DFT results

[PET-MAD-S 1.6+D3(BJ) (machine-learned potential)] In5NP2As2 (R3m), at a pressure of 2 GPa: frequency of the lowest Γ-point optical mode (negative values denote imaginary frequencies) = 30.82 cm^-1
[PBEsol] Cs2MgGe (Cmcm): frequency of the lowest Γ-point optical mode (negative values denote imaginary frequencies) = 34.23 cm^-1
[LDA] Si3CGe2 (I-4m2): frequency of the lowest Γ-point optical mode (negative values denote imaginary frequencies) = 93.03 cm^-1
[rVV10] CaMgAsCl (R-3m), at a pressure of 3 GPa: frequency of the lowest Γ-point optical mode (negative values denote imaginary frequencies) = 84.49 cm^-1
[r2SCAN] TiRhAl5 (P4/mmm): frequency of the lowest Γ-point optical mode (negative values denote imaginary frequencies) = 169.0 cm^-1
[r2SCAN] ZnN6 (C2): frequency of the lowest Γ-point optical mode (negative values denote imaginary frequencies) = 54.88 cm^-1, average ε_∞ = 2.924, direction-averaged n(0) = 1.710
[r2SCAN] Ni5Li (P4/mmm): frequency of the lowest Γ-point optical mode (negative values denote imaginary frequencies) = 88.09 cm^-1
[MACE-MPA-0 (machine-learned potential)] BaLa2YRu (P4/mmm): frequency of the lowest Γ-point optical mode (negative values denote imaginary frequencies) = 19.14 cm^-1
[GAM] MgCu2Se2 (P-3m1): frequency of the lowest Γ-point optical mode (negative values denote imaginary frequencies) = 23.94 cm^-1
[PBEsol+D3(BJ)-ATM] MgB2GeN4 (I-42m): frequency of the lowest Γ-point optical mode (negative values denote imaginary frequencies) = 314.6 cm^-1, average ε_∞ = 5.393, direction-averaged n(0) = 2.322, signed birefringence (n_ε − n_ω) = 0.103
[HISS] Nb2Ti3Ir (R-3m): frequency of the lowest Γ-point optical mode (negative values denote imaginary frequencies) = 101.5 cm^-1
[EAM (force field)] Ti2PdAl8 (P4/mmm) (remark: doubtful: it relaxed to a cell whose proportions differ from the given one's by over 8%): frequency of the lowest Γ-point optical mode (negative values denote imaginary frequencies) = 75.48 cm^-1
[PBEsol] Au2AgIn2Sn (P-4m2), -1.5% (001) biaxial strain: frequency of the lowest Γ-point optical mode (negative values denote imaginary frequencies) = 40.55 cm^-1
[r2SCAN+D3(BJ)] Ga4Se3S (P63mc), -2.4% (0001) biaxial strain: frequency of the lowest Γ-point optical mode (negative values denote imaginary frequencies) = 12.19 cm^-1
[r2SCAN] Sr4MgO5 (I4/mmm): frequency of the lowest Γ-point optical mode (negative values denote imaginary frequencies) = -234.9 cm^-1, average ε_∞ = 3.522, direction-averaged n(0) = 1.877, signed birefringence (n_ε − n_ω) = -0.002
[PBEsol] YZrO2 (P4/mmm): frequency of the lowest Γ-point optical mode (negative values denote imaginary frequencies) = -143.1 cm^-1
[PBEsol] Li5PS (P4/mmm), -0.8% [001] uniaxial strain: frequency of the lowest Γ-point optical mode (negative values denote imaginary frequencies) = 164.9 cm^-1, average ε_∞ = 5.826, direction-averaged n(0) = 2.414, signed birefringence (n_ε − n_ω) = -0.017
[PBEsol] La2AsTe (R-3m), -1% (11-20) biaxial strain: frequency of the lowest Γ-point optical mode (negative values denote imaginary frequencies) = 102.7 cm^-1
[PBEsol] HfNiSi4 (R-3m): frequency of the lowest Γ-point optical mode (negative values denote imaginary frequencies) = 115.2 cm^-1, phonon-limited in-plane resistivity ρ_ab at 300 K = 41.67 μΩ-cm, phonon contribution to the c-axis resistivity at 300 K = 23.66 μΩ-cm, electron-phonon coupling parameter = 0.375, mean free path l_e of conduction electrons at 300 K = 6.622 nm
[PBEsol] ScZrRuPt (F-43m), -1% biaxial strain in the (001) plane: frequency of the lowest Γ-point optical mode (negative values denote imaginary frequencies) = 109.2 cm^-1
[rVV10] Zr3S5Se (Cm): frequency of the lowest Γ-point optical mode (negative values denote imaginary frequencies) = 58.99 cm^-1
[HISS+SOC] AgHg2GaS4 (I-42m), +2% (001) biaxial strain: frequency of the lowest Γ-point optical mode (negative values denote imaginary frequencies) = 31.46 cm^-1
[r2SCAN] Zr2PdSi2 (Immm): frequency of the lowest Γ-point optical mode (negative values denote imaginary frequencies) = 137.1 cm^-1
[r2SCAN] Ta2VCo2Cu (C2/m): frequency of the lowest Γ-point optical mode (negative values denote imaginary frequencies) = 88.44 cm^-1